Computed values

According to vdW-DF2, Al3Si [Pm-3m] (on the lattice of Al3Ge) (remark: doubtful) has a density of electronic states g(E) within roughly 0.2 eV on either side of the Fermi level of 0.459 states/eV per atom and a Fermi-surface average of vF of 9.178 10⁵ m/s.